According to DFT (r2SCAN), the lead titanium fluoride PbTiF6 in F-43m has a net magnetic moment μ of 0.0 Bohr magnetons per atom.
At the r2SCAN+rVV10 level, the potassium lithium thorium phosphide K2Li2Th3P4 in R-3m shows a net magnetic moment μ of 0.0 Bohr magnetons per atom.
According to DFT (r2SCAN), the scandium gold germanide ScAuGe in P63mc has a net magnetic moment μ of 0.0 Bohr magnetons per atom.
According to DFT-PBE, zinc-blende GaP has a net magnetic moment μ of 0.0 Bohr magnetons per atom.
According to DFT (r2SCAN), SrAgAs in P-6m2 has a net magnetic moment μ of 0.0 Bohr magnetons per atom.
At the DFT-PBE level, Ti6CoIr intermetallic in Pm-3 shows a net magnetic moment μ of 0.0 Bohr magnetons per atom.
According to DFT-PBE, LaIrBe in P4/nmm has a net magnetic moment μ of 0.0 Bohr magnetons per atom.
According to DFT (r2SCAN), CuFe2O2F4 in P42/mnm has a net magnetic moment μ of 0.0 Bohr magnetons per atom.
At the r2SCAN+U level, the magnesium zirconium vanadium fluoride MgZr5V4F30 in R-3 (remark: the magnetic order is undecided) shows a net magnetic moment μ of 0.0 Bohr magnetons per atom.
At the DFT (r2SCAN) level, the potassium silver tantalum selenide K2AgTaSe4 in Fddd shows a net magnetic moment μ of 0.0 Bohr magnetons per atom.
At the r2SCAN+rVV10 level, ordered Ba0.5Sr0.5Cu in P-6m2 shows a net magnetic moment μ of 0.0 Bohr magnetons per atom.
According to DFT (r2SCAN), the potassium calcium palladium antimonide KCaPdSb in Pnma has a net magnetic moment μ of 0.0 Bohr magnetons per atom.
According to r2SCAN+D4, Ge4H9Br7 in P1 has a net magnetic moment μ of 0.0 Bohr magnetons per atom.
At the DFT (r2SCAN) level, Y2Fe8Co9 intermetallic in P6/mmm shows a net magnetic moment μ of 1.9 Bohr magnetons per atom.
At the DFT (r2SCAN) level, NaGe2N3 in Imm2 shows a net magnetic moment μ of 0.0 Bohr magnetons per atom.
According to DFT (r2SCAN), MgPd4In3 intermetallic in Im-3m has a net magnetic moment μ of 0.0 Bohr magnetons per atom.
At the hybrid DFT (HSE06) level, Li2CdZnP2 in R3m shows a net magnetic moment μ of 0.0 Bohr magnetons per atom.
At the DFT (r2SCAN) level, the sodium tin fluoride Na2SnF6 in Fddd shows a net magnetic moment μ of 0.0 Bohr magnetons per atom.
According to DFT (r2SCAN), RaSr4 intermetallic in I4/m has a net magnetic moment μ of 0.0 Bohr magnetons per atom.
At the DFT (r2SCAN) level, Mg2InO2(BO3) in P2/m shows a net magnetic moment μ of 0.0 Bohr magnetons per atom.
According to r2SCAN+D4, Ti4CCl4 in P2/m has a net magnetic moment μ of 0.0 Bohr magnetons per atom.
At the DFT (r2SCAN) level, Mn3Fe3Sn2 intermetallic in P-6m2 (biaxially strained by +1.5% in the (0001) plane) shows a net magnetic moment μ of 2.2 Bohr magnetons per atom.
According to r2SCAN+rVV10, the barium lead sulfide BaPb4S5 in I4/m has a net magnetic moment μ of 0.0 Bohr magnetons per atom.
At the r2SCAN+rVV10 level, ordered Ge0.5Si0.5Se2 in I-4 shows a net magnetic moment μ of 0.0 Bohr magnetons per atom.
According to DFT (r2SCAN), Zn2GeSe4 in Fd-3m has a net magnetic moment μ of 0.0 Bohr magnetons per atom.
According to DFT (r2SCAN), AuBF4 in Cmcm has a net magnetic moment μ of 0.0 Bohr magnetons per atom.
At the DFT-PBEsol level, the strontium yttrium platinum arsenide SrY3Pt2As4 in R3m shows a net magnetic moment μ of 0.0 Bohr magnetons per atom.
At the HSEsol level, KTP-type KGeO(PO4) shows a net magnetic moment μ of 0.0 Bohr magnetons per atom.
According to r2SCAN+rVV10, KLu(CO3)2 in C2/c has a net magnetic moment μ of 0.0 Bohr magnetons per atom.
According to DFT-PBE, Ag2YBiS4 in P3m1 has a net magnetic moment μ of 0.0 Bohr magnetons per atom.
At the optB86b-vdW level, YAgTe2 in P3m1 shows a net magnetic moment μ of 0.0 Bohr magnetons per atom.
At the DFT (r2SCAN) level, the calcium copper hydride Ca3CuH8 in P4/mmm shows a net magnetic moment μ of 0.0 Bohr magnetons per atom.